Simulation summary

[r²SCAN] francisite-type ErCu₃O₂(SeO₃)₂Cl: rms displacement of Er along the a axis at 298 K = 0.076 Å, rms displacement u_rms of Er along [010] at T = 298 K = 0.075 Å, u_rms,∥c(Er, 298 K) = 0.078 Å, rms displacement of Cu along the a axis at 298 K = 0.112 Å, rms displacement u_rms of Cu along [010] at T = 298 K = 0.106 Å, u_rms,∥c(Cu, 298 K) = 0.087 Å
[r²SCAN] Cu₂ZnSnS₄ (I-42m, no. 121): u_rms,∥c(Cu, 298 K) = 0.125 Å, u_rms of Cu perpendicular to c at 298 K = 0.124 Å, u_rms,∥c(Zn, 298 K) = 0.108 Å, u_rms of Zn perpendicular to c at 298 K = 0.106 Å, u_rms,∥c(Sn, 298 K) = 0.090 Å, u_rms of Sn perpendicular to c at 298 K = 0.091 Å
[r2SCAN+rVV10] GaS (R-3m, no. 166): u_rms,∥c(Ga, 298 K) = 0.110 Å, u_rms of Ga perpendicular to c at 298 K = 0.095 Å, u_rms,∥c(S, 298 K) = 0.114 Å, u_rms of S perpendicular to c at 298 K = 0.090 Å
[r²SCAN] X1-Y₂SiO₅: rms displacement of O along the a axis at 298 K = 0.084 Å, rms displacement u_rms of O along [010] at T = 298 K = 0.082 Å, u_rms,∥c(O, 298 K) = 0.085 Å
[r²SCAN] La₅Sn₂O₁₂ (C2/m, no. 12): rms displacement of O along the a axis at 298 K = 0.088 Å, rms displacement u_rms of O along [010] at T = 298 K = 0.084 Å, u_rms,∥c(O, 298 K) = 0.088 Å
[r²SCAN] Cu2MnGeS4 (Pmn21): rms displacement of Ge along the a axis at 298 K = 0.090 Å, rms displacement u_rms of Ge along [010] at T = 298 K = 0.089 Å, u_rms,∥c(Ge, 298 K) = 0.087 Å, rms displacement of S along the a axis at 298 K = 0.098 Å, rms displacement u_rms of S along [010] at T = 298 K = 0.098 Å, u_rms,∥c(S, 298 K) = 0.094 Å
[r²SCAN] CaZrO₃ (Cmcm, no. 63): rms displacement of O along the a axis at 298 K = 0.073 Å, rms displacement u_rms of O along [010] at T = 298 K = 0.075 Å, u_rms,∥c(O, 298 K) = 0.080 Å
[r2SCAN+rVV10] AgGaSnSe₄ (I-4, no. 82): u_rms,∥c(Ag, 298 K) = 0.156 Å, u_rms of Ag perpendicular to c at 298 K = 0.164 Å, u_rms,∥c(Ga, 298 K) = 0.112 Å, u_rms of Ga perpendicular to c at 298 K = 0.128 Å, u_rms,∥c(Sn, 298 K) = 0.111 Å, u_rms of Sn perpendicular to c at 298 K = 0.112 Å
[r²SCAN] Tm₂Si₂O₇ (C2/m, no. 12): rms displacement of Tm along the a axis at 298 K = 0.060 Å, rms displacement u_rms of Tm along [010] at T = 298 K = 0.062 Å, u_rms,∥c(Tm, 298 K) = 0.071 Å, rms displacement of Si along the a axis at 298 K = 0.059 Å, rms displacement u_rms of Si along [010] at T = 298 K = 0.068 Å, u_rms,∥c(Si, 298 K) = 0.059 Å
[r2SCAN+rVV10] Zn(NO₃)₂·2H₂O (P2₁/c, no. 14): rms displacement of H along the a axis at 298 K = 0.192 Å, rms displacement u_rms of H along [010] at T = 298 K = 0.191 Å, u_rms,∥c(H, 298 K) = 0.211 Å, rms displacement of O along the a axis at 298 K = 0.118 Å, rms displacement u_rms of O along [010] at T = 298 K = 0.146 Å, u_rms,∥c(O, 298 K) = 0.128 Å
[r2SCAN+rVV10] SrMg2BiSb (P3m1): u_rms,∥c(Sb, 298 K) = 0.098 Å, u_rms of Sb perpendicular to c at 298 K = 0.098 Å
[r2SCAN+U] Ba2YFe3O8 (P4/mmm): u_rms,∥c(O, 298 K) = 0.087 Å, u_rms of O perpendicular to c at 298 K = 0.078 Å
[r²SCAN] Cu₄MnSi₂S₇ (C2, no. 5): rms displacement of Cu along the a axis at 298 K = 0.125 Å, rms displacement u_rms of Cu along [010] at T = 298 K = 0.121 Å, u_rms,∥c(Cu, 298 K) = 0.121 Å, rms displacement of Mn along the a axis at 298 K = 0.124 Å, rms displacement u_rms of Mn along [010] at T = 298 K = 0.107 Å, u_rms,∥c(Mn, 298 K) = 0.106 Å
[r²SCAN] AgCuSc2O4 (P-6m2): u_rms,∥c(O, 298 K) = 0.073 Å, u_rms of O perpendicular to c at 298 K = 0.080 Å
[r²SCAN] IrSiTe (P2₁/c, no. 14): rms displacement of Ir along the a axis at 298 K = 0.054 Å, rms displacement u_rms of Ir along [010] at T = 298 K = 0.053 Å, u_rms,∥c(Ir, 298 K) = 0.053 Å, rms displacement of Si along the a axis at 298 K = 0.066 Å, rms displacement u_rms of Si along [010] at T = 298 K = 0.064 Å, u_rms,∥c(Si, 298 K) = 0.064 Å